Crystal, Space group, Case, Method, Remark, Result, experiment
IrPt, "R-3m, rhombohedral", -, r²SCAN, -, elastic constant (C11) 517 GPa; elastic constant (C12) 236 GPa; elastic constant (C13) 210 GPa; elastic constant (C33) 497 GPa; elastic constant (C44) 98.0 GPa; elastic constant (C14) 22.6 GPa, -
thortveitite-type In2Ge2O7, C2/m, -, DFT-LDA, -, calculated widest gap near the Fermi level 1.908 eV; calculated gap between filled and empty levels 1.908 eV, band gap 4.43 eV
KBaLaF6, P-6, -, r²SCAN, -, electron density of states mass 25 m_e; effective density of conduction states at 300 K 3.2e+21 per cm³; distance to the next conduction band 0.07 eV; hole mass 10 m_e; hole density of states mass 18 m_e; effective density of valence states at 300 K 1.9e+21 per cm³, -
TaNi4Pt, "F-43m, cubic", -, r²SCAN, -, bulk modulus 260 GPa, -
Mo3Cr3C, Fd-3m, -, r²SCAN, -, shear modulus 123 GPa; Young's modulus 310 GPa; Poisson ratio 0.26; density 8.57 g/cm³; hydrostatic bulk modulus 217 GPa; universal anisotropy index 0.04, -
4H-carborundum, "P63mc, hexagonal", (H(i)–O(i)) defect complex, r²SCAN, at or just beyond a band edge in HSE06, transition level above valence band (-1/-3) 2.75 eV, -
MoNi8, "I4/mmm, tetragonal", (301)-oriented surface, r²SCAN, -, work function 5.04 eV, -
EuRuB, "P4/nmm, tetragonal", -, r2SCAN+rVV10, -, nearest neighbours (Ru–B) 2.10 Å; nearest neighbours (Eu–B) 3.06 Å, -
YTa7O19 (yttrium heptatantalate), "P-6c2, hexagonal", -, r²SCAN, -, electron mass (in the ab plane) 6.4 m_e; electron mass (along c) 1.5 m_e, -
BaAu2F12, "P-4m2, tetragonal", -, r2SCAN with spin–orbit coupling, -, valence spin splitting 0.00 meV; conduction spin splitting 0.00 meV, -
Li4RuTcO6, "C2, monoclinic", -, r²SCAN, -, mean electron effective mass 17.00 m_e, -
Rb2KOsO4, "I4/mmm, tetragonal", -, r²SCAN, -, distance to the next valence band of its spin 1.56 eV, -
Zn4SiGe3As8, "C2, monoclinic", -, r²SCAN, -, density of states within about 0.4 eV of the Fermi level 0.085 states/eV per atom; energy of mixing from ZnGeAs2 and ZnSiAs2 in the Ama2 structure 3.433 meV/atom, -
Rh3B, "Cmcm, orthorhombic", -, r²SCAN, -, states at the Fermi level per eV per atom of its element (Rh 4d) 1.20; states at the Fermi level per eV per atom of its element (B 2p) 0.077, -
CoCu7, P2/m, -, PET-OMat-S (machine-learned potential), -, bulk modulus 149 GPa, -
MoGa4, "Im-3m, cubic", -, r²SCAN, -, states at the Fermi level per eV per atom of its element (Mo 4d) 0.11; states at the Fermi level per eV per atom of its element (Ga 4s) 0.001; states at the Fermi level per eV per atom of its element (Ga 4p) 0.023, -